Zr2V3Si [P63/mmc]
functional: r2SCAN
optical dielectric constant (real part, 633 nm): -1.6
ε2 at 633 nm: 22

TaIrCo₆ [P4/mmm, No. 123]
functional: r2SCAN
mean density of states in a window of roughly ±0.2 eV centred on EF: 0.795 states/eV per atom
spin polarisation near the Fermi level: -67.57 %
largest single-site spin moment (m_max): 1.837 μ_B

SrSb3 [C2/m]
functional: r²SCAN+rVV10
46 component of the elastic stiffness tensor in Voigt notation: 0.7 GPa

Ba₂P₇Br (001) surface [P2₁/m, No. 11], P termination above P and Ba, from the bulk band edges
functional: HSE06
E_vac − E_CBM: 2.68 eV